PtRh (Pmmn) by r²SCAN => lowest optical phonon frequency at Γ (imaginary shown as negative) 94.04 cm-1, average linear thermal expansion coefficient at 300 K 8.568 10⁻⁶/K, overall Grueneisen parameter (T = 300 K) 2.501, heat capacity Cp at 300 K 50.88 J/(mol K), 298.15 K entropy 73.30 J/(mol K)
orthorhombic InAl₂Sb₃ (Pmn2₁, No. 31) by PET-OMAD-S (machine-learned potential) => lowest optical phonon frequency at Γ (imaginary shown as negative) 34.60 cm-1, average linear thermal expansion coefficient at 300 K 3.869 10⁻⁶/K, overall Grueneisen parameter (T = 300 K) 0.443, heat capacity Cp at 300 K 139.92 J/(mol K), 298.15 K entropy 225.06 J/(mol K)